MnRu4 (space group R-3m) by GGA-PBEsol -> unit-cell volume (hexagonal axes) 193.0 Å³, number of formula units Z 3
WSTe (space group Pm) by r2SCAN+D3(BJ) -> unit-cell volume (6 atoms) 130.8 Å³
HfNbV2C4 (space group Cmmm) by GGA-PBEsol -> unit-cell volume 164.5 Å³, number of formula units Z 2, volume per atom 10.28 Å³
InAsS4 (space group P2/m) by PBE+D3(BJ) -> unit-cell volume 122.7 Å³, number of formula units Z 1
In2Pt3 (space group P6_3/mmc) by PET-OMat-S (machine-learned potential) -> unit-cell volume 388.8 Å³, number of formula units Z 4, volume per atom 19.44 Å³
Hf3Mg5 (space group P4/mmm) by r²SCAN -> unit-cell volume 177.7 Å³, number of atoms in the cell 8, volume per atom 22.21 Å³
Al3Zn (space group Pm-3m) by r²SCAN -> unit-cell volume (Z = 1) 62.72 Å³, volume per atom 15.68 Å³
MgSiP2 (space group R-3m) by GGA-PBEsol -> unit-cell volume (hexagonal axes, 12 atoms) 199.1 Å³
TlBO2 (space group P-6m2) by r²SCAN -> unit-cell volume 190.6 Å³, number of atoms in the cell 12
Hg2STe (space group P-4m2) by LDA -> unit-cell volume 116.2 Å³, number of atoms in the cell 4
Sr2Si5N8 (space group Pmn2_1) by r²SCAN -> unit-cell volume (30 atoms) 363.9 Å³, volume per atom 12.13 Å³
Pa2Ra2O7 (space group Fd-3m) by r²SCAN -> unit-cell volume 1619 Å³, number of atoms in the cell 88